Pb2AtBr3 (P3m1) by r²SCAN+rVV10 → unit cell volume 448.3 Å³, number of formula units Z 2, volume per atom 37.36 Å³
BaCaZr2O6 (No. 123) by r²SCAN → unit cell volume (10 atoms) 143.7 Å³
HfZrCSb (No. 186) by PET-OMat-S (machine-learned potential) → unit cell volume 142.2 Å³, number of formula units Z 2
KMn2CuSb2 (I41md) by r²SCAN → cell volume V 589.9 Å³, number of formula units Z 4
CePt3Si (No. 99) by r²SCAN → unit cell volume (5 atoms) 91.75 Å³
CoRu3Cu4 (P4mm) by GGA-PBEsol → volume of the conventional unit cell (Z = 1) 96.74 Å³
MgBe2HgTe4 (No. 111) by SCAN+rVV10 → volume of the conventional unit cell 220.0 Å³, number of formula units Z 1
MgSnO2 (No. 74) by PBE+D3(BJ) → unit cell volume 262.5 Å³, number of formula units Z 4
YPdMgGe2 (I-4m2) by r²SCAN+SOC → unit cell volume 188.2 Å³, number of formula units Z 2
KSrP3O9 (No. 2) by r²SCAN+rVV10 → unit cell volume 390.9 Å³, number of formula units Z 2
CsC2N5 (No. 15) by HSE06 (remark: doubtful: it relaxed to a cell whose proportions differ from the given one's by over 8%) → cell volume V 603.8 Å³, number of atoms in the cell 32, volume per atom 18.87 Å³
NaPt3P (No. 129) by GGA-PBEsol → unit-cell volume 167.3 Å³, number of formula units Z 2, volume per atom 16.73 Å³